{"compound": "Ag2MgGeS4", "space_group": "I-4", "method": "r²SCAN", "unit cell volume (16 atoms) [Å³]": 357.4}
{"compound": "NaRh2GaP", "space_group": "I4mm, No. 107", "method": "r²SCAN+rVV10", "conventional cell volume (Z = 2) [Å³]": 162.9}
{"compound": "TiMoGe", "space_group": "P3m1, No. 156", "method": "PBE", "unit cell volume [Å³]": 50.21, "number of atoms in the cell": 3}
{"compound": "LaTaN2Te", "space_group": "P4mm, No. 99", "method": "vdW-DF-cx", "unit cell volume (Z = 1) [Å³]": 102.1}
{"compound": "Ca7Se6Cl2", "space_group": "Fm-3m, No. 225", "method": "r²SCAN+rVV10", "volume of the unit cell [Å³]": 1583, "number of formula units Z": 4}
{"compound": "W5Pd4Se", "space_group": "P4/mmm", "method": "r²SCAN", "cell volume V (Z = 1) [Å³]": 156.3}
{"compound": "CsTlZn2Sb2", "space_group": "P-3m1, No. 164", "method": "HSE06", "cell volume V [Å³]": 200.0, "number of formula units Z": 1}
{"compound": "Sn4Ge4SeSTe6", "space_group": "P-1, No. 2", "method": "PET-MAD-S 1.6 (machine-learned potential)", "volume of the conventional unit cell [Å³]": 451.8, "number of formula units Z": 1, "volume per atom [Å³]": 28.24}
{"compound": "CsTiW2O8", "space_group": "C2/m, No. 12", "method": "r²SCAN+U", "unit cell volume (24 atoms) [Å³]": 469.2}
{"compound": "Fe2AsS3", "space_group": "Pm, No. 6", "method": "r²SCAN", "volume of the unit cell [Å³]": 85.32, "number of formula units Z": 1, "volume per atom [Å³]": 14.22}
{"compound": "hexagonal CdTe", "method": "PBEsol", "cell volume V (4 atoms) [Å³]": 137.5, "volume per atom [Å³]": 34.38}
{"compound": "anatase-type IrO2", "method": "r²SCAN", "unit cell volume (Z = 4) [Å³]": 144.6}
{"compound": "WMoSe4", "space_group": "P-6m2, No. 187", "method": "PBE+D3(BJ)", "cell volume V [Å³]": 118.6, "number of formula units Z": 1}
{"compound": "Zr3Si5", "space_group": "P-62m, No. 189", "method": "vdW-DF-C09", "volume of the conventional unit cell [Å³]": 133.3, "number of formula units Z": 1}
{"compound": "Ru3As2", "space_group": "P-3m1, No. 164", "method": "HSE06", "conventional cell volume (Z = 1) [Å³]": 74.73}
{"compound": "Pt2Cu3Zn4", "space_group": "C2/m, No. 12", "method": "r²SCAN", "unit cell volume [Å³]": 237.6, "number of formula units Z": 2, "volume per atom [Å³]": 13.20}
{"compound": "Cd2ZnSe2Te", "space_group": "Imm2", "method": "Stillinger-Weber (force field)", "volume of the conventional unit cell (12 atoms) [Å³]": 334.8}
{"compound": "Rh2CuIn3", "space_group": "Cmmm, No. 65", "method": "r²SCAN", "unit-cell volume [Å³]": 198.6, "number of formula units Z": 2}
{"compound": "ordered InP0.5As0.5", "space_group": "R3m, No. 160", "method": "LAK", "unit-cell volume (hexagonal axes, 24 atoms) [Å³]": 679.2, "volume per atom [Å³]": 28.30}
{"compound": "LiTi3O6", "space_group": "Cm", "method": "MACE-MPA-0 (machine-learned potential)", "volume of the unit cell [Å³]": 211.4, "number of atoms in the cell": 20, "volume per atom [Å³]": 10.57}
{"compound": "Rb3NaRuBr6", "space_group": "R-3c, No. 167", "method": "r²SCAN+rVV10", "volume of the conventional unit cell (hexagonal axes, Z = 6) [Å³]": 2043}
{"compound": "Sc4Co2Cu", "space_group": "R-3m, No. 166", "method": "MACE-MPA-0 (machine-learned potential)", "unit cell volume (hexagonal axes, Z = 3) [Å³]": 369.3, "volume per atom [Å³]": 17.59}
{"compound": "K24Bi7BrCl48", "space_group": "P-1, No. 2", "method": "HSEsol", "conventional cell volume (Z = 1) [Å³]": 2506}
{"compound": "BeAl2Te4", "space_group": "I-42m", "method": "HSE06+D3", "unit cell volume (Z = 2) [Å³]": 394.0, "volume per atom [Å³]": 28.14}
{"compound": "Th2Cr2C3", "space_group": "C2/m, No. 12", "method": "r²SCAN", "unit cell volume (14 atoms) [Å³]": 207.5}
{"compound": "KNaVF6", "space_group": "F-43m, No. 216", "method": "PBE+U", "unit-cell volume (Z = 4) [Å³]": 587.3, "volume per atom [Å³]": 16.31}
{"compound": "CsAuS", "space_group": "Cmcm, No. 63", "method": "HSE06", "volume of the conventional unit cell [Å³]": 423.4, "number of atoms in the cell": 12, "volume per atom [Å³]": 35.28}
{"compound": "Pd2PtAg2Au2", "space_group": "C2/m, No. 12", "method": "r²SCAN", "cell volume (14 atoms) [Å³]": 228.1}
{"compound": "W2Ru5Cu", "space_group": "Amm2", "method": "r²SCAN", "unit-cell volume [Å³]": 221.0, "number of atoms in the cell": 16}
{"compound": "Ni3V2O8", "space_group": "R-3m, No. 166", "method": "r²SCAN+U", "unit cell volume (hexagonal axes, Z = 3) [Å³]": 416.1}
{"compound": "Tl2CuRhBr6", "space_group": "Fm-3m, No. 225", "method": "r²SCAN+rVV10", "cell volume (40 atoms) [Å³]": 1049}
{"compound": "PtAl7", "space_group": "P2/m, No. 10", "method": "EAM (force field)", "unit cell volume (8 atoms) [Å³]": 126.9}